{"formula": "Ga₅Dy₃O₁₂", "sg": "Ia-3d, no. 230", "xc": "r²SCAN", "remark": "4f levels left out", "energy above hull [meV/atom]": 0.0, "density [g/cm³]": 7.40, "experiment": "density = 7.25 g/cm³ (garnet)"}